- KRb3Sr4Bi4 (I4mm): MACE-MPA-0 (machine-learned potential) polycrystalline transverse sound velocity 1.173 km/s, Debye temperature from elastic constants 108.5 K
- Cd8SeS3Te4 (Pm): Stillinger-Weber (force field) polycrystalline transverse sound velocity 2.139 km/s, Debye temperature from elastic constants 229.5 K
- Ba2Sr2O3 (Cmm2): N12 polycrystalline transverse sound velocity 1.708 km/s, Debye temperature from elastic constants 187.6 K
- SrCaYAgSe4 (P2/m): SevenNet-l3i5 (machine-learned potential) polycrystalline transverse sound velocity 2.063 km/s, Debye temperature from elastic constants 229.9 K
- ZrTi2Os3 (P-3m1): PET-OMAD-S (machine-learned potential) polycrystalline transverse sound velocity 2.753 km/s, Debye temperature from elastic constants 368.5 K
- MgZr2ScRu2 (I4mm): PET-MAD-S 1.6 (machine-learned potential) polycrystalline transverse sound velocity 2.738 km/s, Debye temperature from elastic constants 340.3 K
- Ag2CdGeTeSe3 (Cm): GGA-PBEsol polycrystalline transverse sound velocity 1.567 km/s, Debye temperature from elastic constants 175.4 K
- HgZn2Te3 (Imm2): AM05 polycrystalline transverse sound velocity 1.690 km/s, Debye temperature from elastic constants 178.3 K